1. rhombohedral MgSc$_{2}$SnO$_{6}$ (R3, rhombohedral): DFT (r2SCAN) frequency of the strongest Raman-active phonon 597 1/cm, area percentage of the strongest Raman peak 17, Raman scattering efficiency of the most intense mode 62 ×10⁻⁹ per cm per sr, Raman scattering efficiency integrated over the whole spectrum 360 ×10⁻⁹ per cm per sr, orientationally averaged clamped-ion permittivity 3.99
2. RhPt2Ge2 (P-3m1): DFT (r2SCAN) (remark: without LO-TO splitting) highest optical phonon frequency at Γ 232 1/cm
3. Sb2Te3 (P-3m1), holes: r2SCAN with spin–orbit coupling (remark: The undoped crystal's own electrons and holes change the coefficient by 10 μV/K or more up to 10¹⁸ per cm³ at 300 K, up to 10¹⁹ at 600 K and up to 10²⁰ at 900 K, and the second set's often at heavier doping and lower temperature too. Those values hang on the gap, and on giving electrons and holes the same relaxation time. r2SCAN usually makes a gap too narrow. HSE06 gives these bands a gap of 0.16 eV) maximum PF/τ at room temperature with a Seebeck coefficient of at least 100 μV/K in magnitude 11 ×10¹⁰ W/(m K² s)
4. tetragonal Cd$_{2}$PCl (P-4m2, tetragonal): r2SCAN+rVV10 E$_{f}$ -0.6 eV/atom